DFT results

Ga2InP3 (R3) was studied in DFT-PBE, where its cell volume V (hexagonal axes) equals 814.8 Å³ and its number of formula units Z equals 6.
Within DFT (r2SCAN), Ti3Mg5O8 (P-6m2) is found to have a unit cell volume (16 atoms) of 149.8 Å³.
Within DFT (r2SCAN), InZr2S3 (P-6m2) is found to have a unit cell volume of 124.3 Å³ and a number of atoms in the cell of 6.
Ni2CoHf3Si3 (P3m1) was studied in MACE-MPA-0 (machine-learned potential), where its cell volume (Z = 1) equals 146.4 Å³.
Within r2SCAN+U, PuCsHBr6 (P1) is found to have a volume of the unit cell (9 atoms) of 349.2 Å³.
BaTl2Te2 (R-3m) was studied in optB88-vdW, where its unit cell volume (hexagonal axes, 15 atoms) equals 591.1 Å³.
LiMg2MnO4 (I-4m2) was studied in r2SCAN+U, where its unit cell volume (Z = 2) equals 144.2 Å³.
Rh2MnSO8 (P2/m) was studied in DFT (r2SCAN), where its unit cell volume (Z = 1) equals 113.0 Å³.
HfPtSi (P-62m) was studied in SevenNet-l3i5 (machine-learned potential), where its unit cell volume (9 atoms) equals 146.9 Å³.
CsCl-type RuSi was studied in DFT-PBEsol, where its unit cell volume (Z = 1) equals 24.67 Å³.
Y2NiIr6 (R-3m) was studied in DFT (r2SCAN), where its unit cell volume (hexagonal axes, 54 atoms) equals 916.9 Å³.
Within DFT (r2SCAN), B8C4Se3S (C2) is found to have a unit-cell volume of 307.3 Å³ and a number of atoms in the cell of 32.